{"compound": "BaAg2GeS4", "space_group": "No. 121", "system": "electron carriers", "method": "HSE06 with spin–orbit coupling", "peak thermoelectric power factor per relaxation time at room temperature [×10¹⁰ W/(m K² s)]": 2.0, "peak thermoelectric power factor per relaxation time at 600 K [×10¹⁰ W/(m K² s)]": 5.6, "peak thermoelectric power factor per relaxation time at 900 K [×10¹⁰ W/(m K² s)]": 12}
{"compound": "BaZn2(BO3)2", "space_group": "No. 19", "system": "mobile holes (h⁺)", "method": "HSE06 with spin–orbit coupling", "remark": "The holes are so heavy that they may hop rather than move in bands, which the calculation assumes", "peak thermoelectric power factor per relaxation time at room temperature [×10¹⁰ W/(m K² s)]": 7.7, "peak thermoelectric power factor per relaxation time at 600 K [×10¹⁰ W/(m K² s)]": 7.7, "peak thermoelectric power factor per relaxation time at 900 K [×10¹⁰ W/(m K² s)]": 7.5}
{"compound": "Rb2Te5", "space_group": "No. 12", "system": "mobile holes (h⁺)", "method": "r2SCAN with spin–orbit coupling", "remark": "The undoped crystal's own electrons and holes change the coefficient by 10 μV/K or more up to 10¹⁸ per cm³ at 600 K and up to 10¹⁹ at 900 K, and the second set's often at heavier doping and lower temperature too. Those values, of which some even have their sign reversed, hang on the gap, and on giving electrons and holes the same relaxation time. r2SCAN usually makes a gap too narrow. HSE06 gives these bands a gap of 0.76 eV", "peak thermoelectric power factor per relaxation time at room temperature [×10¹⁰ W/(m K² s)]": 13, "peak thermoelectric power factor per relaxation time at 600 K [×10¹⁰ W/(m K² s)]": 30, "peak thermoelectric power factor per relaxation time at 900 K [×10¹⁰ W/(m K² s)]": 42}
{"compound": "K2NaGaAs2", "space_group": "No. 72", "system": "electron carriers", "method": "HSE06 with spin–orbit coupling", "peak thermoelectric power factor per relaxation time at room temperature [×10¹⁰ W/(m K² s)]": 20, "peak thermoelectric power factor per relaxation time at 600 K [×10¹⁰ W/(m K² s)]": 44, "peak thermoelectric power factor per relaxation time at 900 K [×10¹⁰ W/(m K² s)]": 61}
{"compound": "Cu2SiSe3", "space_group": "Cc", "system": "electrons", "method": "HSE06 with spin–orbit coupling", "peak thermoelectric power factor per relaxation time at room temperature [×10¹⁰ W/(m K² s)]": 6.5, "peak thermoelectric power factor per relaxation time at 600 K [×10¹⁰ W/(m K² s)]": 17, "peak thermoelectric power factor per relaxation time at 900 K [×10¹⁰ W/(m K² s)]": 26}
{"compound": "NaNbN2", "space_group": "No. 166", "system": "mobile holes (h⁺)", "method": "r2SCAN with spin–orbit coupling", "peak thermoelectric power factor per relaxation time at room temperature [×10¹⁰ W/(m K² s)]": 22, "peak thermoelectric power factor per relaxation time at 600 K [×10¹⁰ W/(m K² s)]": 70, "peak thermoelectric power factor per relaxation time at 900 K [×10¹⁰ W/(m K² s)]": 120}
{"compound": "La2Ni5C3", "space_group": "No. 127", "system": "electron carriers", "method": "r2SCAN with spin–orbit coupling", "remark": "The undoped crystal's own electrons and holes change the coefficient by 10 μV/K or more up to 10²¹ per cm³ at 300 K, up to 10²¹ at 600 K and up to 10²¹ at 900 K, and the second set's often at heavier doping and lower temperature too. Those values, of which some even have their sign reversed, hang on the overlap, and on giving electrons and holes the same relaxation time. r2SCAN can close a real gap", "peak thermoelectric power factor per relaxation time at room temperature [×10¹⁰ W/(m K² s)]": 4.7, "peak thermoelectric power factor per relaxation time at 600 K [×10¹⁰ W/(m K² s)]": 4.3, "peak thermoelectric power factor per relaxation time at 900 K [×10¹⁰ W/(m K² s)]": 3.5}
{"compound": "PbZr3O4F6", "space_group": "No. 225", "system": "mobile holes (h⁺)", "method": "HSE06 with spin–orbit coupling", "peak thermoelectric power factor per relaxation time at room temperature [×10¹⁰ W/(m K² s)]": 3.7, "peak thermoelectric power factor per relaxation time at 600 K [×10¹⁰ W/(m K² s)]": 10, "peak thermoelectric power factor per relaxation time at 900 K [×10¹⁰ W/(m K² s)]": 19}
{"compound": "CuGeAsS", "space_group": "R3m", "system": "electrons", "method": "r2SCAN with spin–orbit coupling", "remark": "The undoped crystal's own electrons and holes change the coefficient by 10 μV/K or more up to 10¹⁹ per cm³ at 300 K, up to 10²⁰ at 600 K and up to 10²⁰ at 900 K, and the second set's often at heavier doping and lower temperature too. Those values hang on the overlap, and on giving electrons and holes the same relaxation time. r2SCAN can close a real gap. HSE06 gives these bands a gap of 0.40 eV", "peak thermoelectric power factor per relaxation time at room temperature [×10¹⁰ W/(m K² s)]": 11, "peak thermoelectric power factor per relaxation time at 600 K [×10¹⁰ W/(m K² s)]": 31, "peak thermoelectric power factor per relaxation time at 900 K [×10¹⁰ W/(m K² s)]": 59}
{"compound": "SbSeS5", "space_group": "P1", "system": "electrons", "method": "HSE06 with spin–orbit coupling", "peak thermoelectric power factor per relaxation time at room temperature [×10¹⁰ W/(m K² s)]": 8.4, "peak thermoelectric power factor per relaxation time at 600 K [×10¹⁰ W/(m K² s)]": 14, "peak thermoelectric power factor per relaxation time at 900 K [×10¹⁰ W/(m K² s)]": 17}
{"compound": "GeIr2Se5", "space_group": "No. 10", "system": "electron carriers", "method": "HSE06 with spin–orbit coupling", "peak thermoelectric power factor per relaxation time at room temperature [×10¹⁰ W/(m K² s)]": 5.0, "peak thermoelectric power factor per relaxation time at 600 K [×10¹⁰ W/(m K² s)]": 11, "peak thermoelectric power factor per relaxation time at 900 K [×10¹⁰ W/(m K² s)]": 18}
{"compound": "chalcopyrite BeSiP2", "system": "electron carriers", "method": "r2SCAN with spin–orbit coupling", "peak thermoelectric power factor per relaxation time at room temperature [×10¹⁰ W/(m K² s)]": 12, "peak thermoelectric power factor per relaxation time at 600 K [×10¹⁰ W/(m K² s)]": 31, "peak thermoelectric power factor per relaxation time at 900 K [×10¹⁰ W/(m K² s)]": 62}
{"compound": "CaPdF6", "space_group": "No. 148", "system": "electron carriers", "method": "HSE06 with spin–orbit coupling", "remark": "The electrons are so heavy that they may hop rather than move in bands, which the calculation assumes", "peak thermoelectric power factor per relaxation time at room temperature [×10¹⁰ W/(m K² s)]": 19, "peak thermoelectric power factor per relaxation time at 600 K [×10¹⁰ W/(m K² s)]": 17, "peak thermoelectric power factor per relaxation time at 900 K [×10¹⁰ W/(m K² s)]": 13}
{"compound": "C18H6Mg3O12", "space_group": "No. 148", "system": "electron carriers", "method": "r2SCAN with spin–orbit coupling", "peak thermoelectric power factor per relaxation time at room temperature [×10¹⁰ W/(m K² s)]": 12, "peak thermoelectric power factor per relaxation time at 600 K [×10¹⁰ W/(m K² s)]": 14, "peak thermoelectric power factor per relaxation time at 900 K [×10¹⁰ W/(m K² s)]": 14}
{"compound": "LaBiO3", "space_group": "No. 62", "system": "electron carriers", "method": "HSE06 with spin–orbit coupling", "peak thermoelectric power factor per relaxation time at room temperature [×10¹⁰ W/(m K² s)]": 21, "peak thermoelectric power factor per relaxation time at 600 K [×10¹⁰ W/(m K² s)]": 35, "peak thermoelectric power factor per relaxation time at 900 K [×10¹⁰ W/(m K² s)]": 40}
{"compound": "Sr3Sc4O9", "space_group": "No. 146", "system": "electron carriers", "method": "HSE06 with spin–orbit coupling", "(PF/τ)_max (300 K, abs(S) ≥ 100 μV/K) [×10¹⁰ W/(m K² s)]": 6.3}
{"compound": "LaTa3O9", "space_group": "No. 12", "system": "mobile holes (h⁺)", "method": "HSE06 with spin–orbit coupling", "peak thermoelectric power factor per relaxation time at room temperature [×10¹⁰ W/(m K² s)]": 17, "peak thermoelectric power factor per relaxation time at 600 K [×10¹⁰ W/(m K² s)]": 24, "peak thermoelectric power factor per relaxation time at 900 K [×10¹⁰ W/(m K² s)]": 31}
{"compound": "Cu4TiS4", "space_group": "No. 121", "system": "electron carriers", "method": "HSE06 with spin–orbit coupling", "peak thermoelectric power factor per relaxation time at room temperature [×10¹⁰ W/(m K² s)]": 13, "peak thermoelectric power factor per relaxation time at 600 K [×10¹⁰ W/(m K² s)]": 27, "peak thermoelectric power factor per relaxation time at 900 K [×10¹⁰ W/(m K² s)]": 41}
{"compound": "Zn2Ti3O8", "space_group": "P4332", "system": "holes", "method": "r2SCAN with spin–orbit coupling", "peak thermoelectric power factor per relaxation time at room temperature [×10¹⁰ W/(m K² s)]": 12}
{"compound": "Zn5Te4S", "space_group": "No. 44", "system": "electron carriers", "method": "HSE06 with spin–orbit coupling", "(PF/τ)_max (300 K, abs(S) ≥ 100 μV/K) [×10¹⁰ W/(m K² s)]": 1.5, "(PF/τ)_max (600 K, abs(S) ≥ 100 μV/K) [×10¹⁰ W/(m K² s)]": 4.1, "(PF/τ)_max (900 K, abs(S) ≥ 100 μV/K) [×10¹⁰ W/(m K² s)]": 11}
{"compound": "β-ZnB4O7", "system": "mobile holes (h⁺)", "method": "HSE06 with spin–orbit coupling", "peak thermoelectric power factor per relaxation time at room temperature [×10¹⁰ W/(m K² s)]": 9.6, "peak thermoelectric power factor per relaxation time at 600 K [×10¹⁰ W/(m K² s)]": 22, "peak thermoelectric power factor per relaxation time at 900 K [×10¹⁰ W/(m K² s)]": 32}
{"compound": "Ge2Ta2O7", "space_group": "Cmc21", "system": "electrons", "method": "HSE06 with spin–orbit coupling", "peak thermoelectric power factor per relaxation time at room temperature [×10¹⁰ W/(m K² s)]": 4.8, "peak thermoelectric power factor per relaxation time at 600 K [×10¹⁰ W/(m K² s)]": 11, "peak thermoelectric power factor per relaxation time at 900 K [×10¹⁰ W/(m K² s)]": 18}
{"compound": "In4GeS4", "space_group": "No. 205", "system": "mobile holes (h⁺)", "method": "hybrid DFT (HSE06)", "peak thermoelectric power factor per relaxation time at room temperature [×10¹⁰ W/(m K² s)]": 13}
{"compound": "BeGeAsP", "space_group": "No. 9", "system": "electron carriers", "method": "HSE06 with spin–orbit coupling", "peak thermoelectric power factor per relaxation time at room temperature [×10¹⁰ W/(m K² s)]": 6.4, "peak thermoelectric power factor per relaxation time at 600 K [×10¹⁰ W/(m K² s)]": 28, "peak thermoelectric power factor per relaxation time at 900 K [×10¹⁰ W/(m K² s)]": 63}